Simulation summary

Formula & Symmetry & Theory & Formation energy [eV/atom] \\
\hline
AgP4N7 & No. 31 & r2SCAN & -0.3 \\
CaMg18BeSe19S & No. 156 & r2SCAN+rVV10 & -1.5 \\
ScCuSi3 & P2/m & r2SCAN & -0.3 \\
iron carbide FeC2 & No. 59 & PBEsol & 0.5 \\
zirconium vanadium oxide ZrVO4 & No. 88 & r2SCAN+U & -3.1 \\
Fe4Ge3 & P-4m2 & r2SCAN & 0.0 \\
potassium sodium vanadium chloride K2NaVCl6 & No. 225 & r2SCAN+U+rVV10 & -1.9 \\
La8Ag2Al & C2/m & r2SCAN & -0.2 \\